Simulation summary

Q: What does GGA-PBEsol give for Ti3TaC2Ge2 in Pmm2?
A: The unit-cell volume (8 atoms) is 111.4 Å³.

Q: What does r2SCAN+U give for WIrO6 in R-3?
A: The unit-cell volume (hexagonal axes) is 310.3 Å³, the number of atoms in the cell is 24 and the volume per atom is 12.93 Å³.